Q: What does r²SCAN+rVV10 give for Bi4HgSeS6 in C2/m?
A: The effective mass of electrons along the crystallographic b axis is 0.12 m_e, the m<sub>e</sub>* at 3° from a is 0.21 m_e and the electron effective mass along a direction 3° from the reciprocal axis c* is 1.7 m_e.

Q: What does r²SCAN+rVV10 give for C<sub>6</sub>H<sub>7</sub>O<sub>2</sub>P in Pna2<sub>1</sub>?
A: The conduction-band effective mass along c is 1.9 m_e, the effective mass of electrons along the crystallographic b axis is 2.0 m_e and the a-axis electron effective mass is 33 m_e.

Task: estimate the r2SCAN meta-GGA result for InZr<sub>3</sub>F<sub>15</sub> in R-3c.
Answer: m<sub>e</sub>* in the ab plane 31 m_e and conduction-band effective mass along c 4.3 m_e

Task: estimate the r²SCAN+rVV10 result for RbTlI<sub>2</sub> in P4/mmm.
Answer: m<sub>e</sub>* in the ab plane 0.26 m_e and conduction-band effective mass along c 0.27 m_e

Q: What does r²SCAN+rVV10 give for K<sub>2</sub>Mg<sub>2</sub>SeS<sub>2</sub> in C2/m?
A: The electron effective mass along a direction 13° from the reciprocal axis c* is 0.29 m_e, the m<sub>e</sub>* at 13° from a is 0.36 m_e and the effective mass of electrons along the crystallographic b axis is 0.37 m_e.

Task: estimate the r2SCAN meta-GGA result for RbMgScF<sub>6</sub> in Imma.
Answer: effective mass of electrons along the crystallographic b axis 1.8 m_e, a-axis electron effective mass 3.3 m_e and conduction-band effective mass along c 4.1 m_e

Q: What does r2SCAN meta-GGA give for ZnSnF<sub>6</sub> in R-3?
A: The m<sub>e</sub>* in the ab plane is 0.57 m_e and the conduction-band effective mass along c is 0.51 m_e.

Task: estimate the r²SCAN+U+rVV10 result for K<sub>3</sub>CrBr<sub>6</sub> in P2<sub>1</sub>/c.
Answer: effective mass of electrons along the crystallographic b axis 4.6 m_e, m<sub>e</sub>* at 5° from a 6.9 m_e and electron effective mass along a direction 5° from the reciprocal axis c* 12 m_e

Task: estimate the r²SCAN+rVV10 result for CsLiOsCl<sub>6</sub> in P312.
Answer: m<sub>e</sub>* in the ab plane 6.0 m_e and conduction-band effective mass along c 9.9 m_e

Q: What does r²SCAN+rVV10 give for Rb<sub>2</sub>IF in P4/nmm?
A: The m<sub>e</sub>* in the ab plane is 0.37 m_e and the conduction-band effective mass along c is 0.48 m_e.

Q: What does r²SCAN+U give for CaNi<sub>2</sub>O<sub>4</sub> in C2/c?
A: The m<sub>e</sub>* at 6° from a is 2.4 m_e, the effective mass of electrons along the crystallographic b axis is 2.6 m_e and the electron effective mass along a direction 6° from the reciprocal axis c* is 9.6 m_e.

Task: estimate the r2SCAN meta-GGA result for Tl<sub>2</sub>Cu<sub>2</sub>ZrS<sub>4</sub> in C2/m.
Answer: effective mass of electrons along the crystallographic b axis 0.34 m_e, electron effective mass at 21° from the c axis 0.59 m_e and electron mass 7° off the [101] direction 3.2 m_e

Q: What does r2SCAN meta-GGA give for monoclinic K2ThRe2N6 in No. 12?
A: The effective mass of electrons along the crystallographic b axis is 0.49 m_e, the conduction-band effective mass along c is 0.65 m_e and the effective electron mass along a* is 12 m_e.

Task: estimate the r²SCAN+rVV10 result for PbIn2Br2Cl2 in C2/m.
Answer: effective mass of electrons along the crystallographic b axis 0.33 m_e, m<sub>e</sub>* at 6° from a 0.77 m_e and electron effective mass along a direction 6° from the reciprocal axis c* 2.1 m_e

Task: estimate the r2SCAN meta-GGA result for Ac<sub>2</sub>MgZrO<sub>6</sub> in P2<sub>1</sub>/c.
Answer: effective mass of electrons along the crystallographic b axis 1.5 m_e, electron effective mass at 3° from the c axis 1.5 m_e and m<sub>e</sub>* at 3° from the (100) plane normal 9.4 m_e

Task: estimate the r²SCAN+rVV10 result for Rb<sub>6</sub>BrF<sub>5</sub> in C2/m.
Answer: electron mass 10° off the [101] direction 0.47 m_e and effective mass of electrons in the plane perpendicular to that direction 0.46 m_e

Task: estimate the r²SCAN+U+rVV10 result for Cs<sub>2</sub>InTiI<sub>6</sub> in C2/m.
Answer: electron effective mass at 9° from the c axis 1.2 m_e, effective mass of electrons along the crystallographic b axis 9.0 m_e and m<sub>e</sub>* at 9° from the (100) plane normal 12 m_e

Task: estimate the r2SCAN meta-GGA result for AuSbOSe in P2<sub>1</sub>.
Answer: effective mass of electrons along the crystallographic b axis 0.91 m_e, electron effective mass along a direction 9° from the reciprocal axis c* 1.4 m_e and m<sub>e</sub>* at 9° from a 3.7 m_e

Task: estimate the r²SCAN+U result for BaGd<sub>2</sub>NiO<sub>5</sub> in Immm.
Answer: conduction-band effective mass along c 0.61 m_e, effective mass of electrons along the crystallographic b axis 1.0 m_e and a-axis electron effective mass 1.2 m_e

Task: estimate the r²SCAN+rVV10 result for GaAtCl in C2/m.
Answer: effective mass of electrons along the crystallographic b axis 0.16 m_e, electron effective mass at 13° from the c axis 0.50 m_e and m<sub>e</sub>* at 13° from the (100) plane normal 6.5 m_e

Q: What does r²SCAN+U+rVV10 give for (NH<sub>4</sub>)<sub>2</sub>V(NH<sub>3</sub>)Cl<sub>5</sub> in Pnma?
A: The a-axis electron effective mass is 4.0 m_e and the conduction-band effective mass along c is 4.8 m_e.

Task: estimate the r2SCAN meta-GGA result for CsCuInP<sub>6</sub>O<sub>18</sub> in P-1.
Answer: a-axis electron effective mass 3.5 m_e

Q: What does r2SCAN meta-GGA give for Ba3Lu2WO9 in P-3m1?
A: The m<sub>e</sub>* in the ab plane is 1.0 m_e and the conduction-band effective mass along c is 1.6 m_e.

Q: What does r²SCAN+U give for Fr<sub>2</sub>TiF<sub>5</sub> in Pmmm?
A: The a-axis electron effective mass is 6.4 m_e.

Task: estimate the r2SCAN meta-GGA result for Y<sub>6</sub>Al<sub>2</sub>SiS<sub>14</sub> in P3.
Answer: m<sub>e</sub>* in the ab plane 1.9 m_e and conduction-band effective mass along c 1.2 m_e

Task: estimate the r²SCAN+U+rVV10 result for CdMn<sub>2</sub>Cl<sub>6</sub> in C2/m.
Answer: electron effective mass along a direction 15° from the reciprocal axis c* 0.48 m_e, effective mass of electrons along the crystallographic b axis 0.50 m_e and m<sub>e</sub>* at 15° from a 0.76 m_e

Q: What does r2SCAN meta-GGA give for CaTi3O7 in Pnma?
A: The conduction-band effective mass along c is 0.92 m_e and the effective mass of electrons along the crystallographic b axis is 1.1 m_e.

Task: estimate the r²SCAN+U result for triclinic AlTiO3 in No. 1.
Answer: m<sub>e</sub>* at 14° from the (100) plane normal 1.7 m_e, electron effective mass at 3° from the b axis 5.4 m_e and electron effective mass along a direction 3° from the reciprocal axis c* 34 m_e

Task: estimate the r²SCAN+U result for RaLaNiRuO<sub>6</sub> in I-4.
Answer: m<sub>e</sub>* in the ab plane 7.2 m_e and conduction-band effective mass along c 6.9 m_e

Task: estimate the r²SCAN+rVV10 result for K<sub>2</sub>FeVS<sub>4</sub> in Fddd.
Answer: a-axis electron effective mass 0.64 m_e

Task: estimate the r²SCAN+rVV10 result for K<sub>5</sub>AuO<sub>2</sub>Te in P4/mmm.
Answer: m<sub>e</sub>* in the ab plane 0.80 m_e and conduction-band effective mass along c 1.6 m_e

Q: What does r²SCAN+rVV10 give for Sn<sub>2</sub>GeS<sub>4</sub> in P2<sub>1</sub>/m?
A: The electron mass 3° off the [101] direction is 0.20 m_e, the effective mass of electrons along the crystallographic b axis is 0.36 m_e and the electron mass 17° off the [10−1] direction is 4.3 m_e.